According to r2SCAN, La2NiIr3 [R-3m] has a fully quasi-harmonic mean linear thermal expansivity at room temperature computed with r2SCAN of 10.2 10⁻⁶/K, an absolute ratio of negative- to positive-Grüneisen mode contributions to thermal expansion at room temperature, calculated with r²SCAN of 0.00 % and an absolute deviation from 8 × 10⁻⁶/K of the average CLTE between 300 and 1000 K, calculated with r²SCAN of 1.9 10⁻⁶/K.
At the r2SCAN level, CoAs [Pnma] shows a fully quasi-harmonic mean linear thermal expansivity at room temperature computed with r2SCAN of 13.0 10⁻⁶/K, an absolute ratio of negative- to positive-Grüneisen mode contributions to thermal expansion at room temperature, calculated with r²SCAN of 0.00 % and an absolute difference between the r2SCAN mean linear thermal expansion coefficient at room temperature and 21 × 10⁻⁶/K of 8.9 10⁻⁶/K.